Calculated properties

PBEsol predicts that Li3TaTe4 (P-43m) has a lowest zone-center optical phonon frequency (negative if imaginary) of 26.94 cm^-1, a mean high-frequency relative permittivity of 4.400, a long-wavelength index of refraction (isotropic average) of 2.098 and a refractive index difference ne − no of 0.000.